* C₇H₈AgN₃O₄ [P1̄]: r²SCAN+rVV10 shifted to the HSE06 gap refractive index at 589 nm (nearly perpendicular to the ac plane) 1.65, refractive index at 589 nm (at 29° from a) 2.00, refractive index at 589 nm (at 40° from c) 2.82
* Y₂GeAt₂ [R3̄m]: r²SCAN shifted to the HSE06 gap with spin–orbit coupling refractive index at 589 nm (across c) 2.10, refractive index at 589 nm (along c) 3.48
* Fr₂SeBr₄ [I4/mmm]: r²SCAN+rVV10 shifted to the HSE06 gap refractive index at 589 nm (across c) 2.18, refractive index at 589 nm (along c) 1.67
* Rb₃Tl₂Br₉ [P3̄m1]: r²SCAN+rVV10 shifted to the HSE06 gap refractive index at 589 nm (across c) 2.15, refractive index at 589 nm (along c) 2.10
* Rb4Sb2S5 [Cm]: r²SCAN+rVV10 shifted to the HSE06 gap refractive index at 589 nm (at 8° from a) 2.05, refractive index at 589 nm (nearly perpendicular to the ab plane) 2.16, refractive index at 589 nm (along b) 2.20
* C₁₄H₁₅BrN₂O [P2₁]: r²SCAN+rVV10 shifted to the HSE06 gap refractive index at 589 nm (at 42° from c) 1.66, refractive index at 589 nm (along b) 1.78, refractive index at 589 nm (at 33° from a) 1.80
* Rb₂AcScS₄ [P2/m]: r²SCAN+rVV10 shifted to the HSE06 gap refractive index at 589 nm (nearly perpendicular to the ab plane) 2.19, refractive index at 589 nm (along b) 2.32, refractive index at 589 nm (at 3° from a) 2.34
* Ca₄SbI₅ [C2/m]: r²SCAN+rVV10 shifted to the HSE06 gap refractive index at 589 nm (at 35° from c) 2.27, refractive index at 589 nm (at 21° from a) 2.29, refractive index at 589 nm (along b) 2.43
* P3N3Br3F3 [Cmc21]: r²SCAN+rVV10 shifted to the HSE06 gap refractive index at 589 nm (along a) 1.74, refractive index at 589 nm (along b) 1.73, refractive index at 589 nm (along c) 1.72
* GeVO₄ [Cmmm]: r²SCAN+U shifted to the HSE06 gap refractive index at 589 nm (along a) 2.27, refractive index at 589 nm (along b) 2.41, refractive index at 589 nm (along c) 2.47
* RbNa2SbBr6 [R3]: r²SCAN+rVV10 shifted to the HSE06 gap refractive index at 589 nm (across c) 2.04, refractive index at 589 nm (along c) 2.03
* Tm2H4S [R-3m]: r²SCAN shifted to the HSE06 gap refractive index at 589 nm (across c) 3.22, refractive index at 589 nm (along c) 2.63
* CaSe₄Br₆ [P1̄]: r²SCAN+rVV10 shifted to the HSE06 gap refractive index at 589 nm (at 27° from a) 2.79, refractive index at 589 nm (at 36° from c) 3.18, refractive index at 589 nm (at 45° from b) 3.26
* Na₂CaCoO₄ [I4̄]: r²SCAN+U shifted to the HSE06 gap refractive index at 589 nm (across c) 2.29, refractive index at 589 nm (along c) 1.79
* KAs₂Se₄ [P1̄]: r²SCAN+rVV10 shifted to the HSE06 gap refractive index at 589 nm (at 28° from b) 3.03, refractive index at 589 nm (at 44° from c) 3.91, refractive index at 589 nm (at 31° from a) 4.61
* BaSrMnS₃ [Pnma]: r²SCAN+rVV10 shifted to the HSE06 gap refractive index at 589 nm (along a) 2.33, refractive index at 589 nm (along b) 2.36, refractive index at 589 nm (along c) 2.33